Calculated properties

tetragonal LaZnSbO [P4/nmm] | r²SCAN | energy above the convex hull: 0.0 meV/atom | cohesive energy (E_coh): 4.64 eV per atom | mass density: 6.62 g/cm^3 | formation energy with SOC: -1.945 eV per atom